DFT results

According to PBEsol, Pd4Pt3Fe4Mn [Pmmm] (remark: not the ground state; doubtful: it relaxed to a cell whose proportions differ from the given one's by over 8%) has a conventional cell volume of 164.6 Å³, a number of formula units Z of 1 and a volume per atom of 13.71 Å³.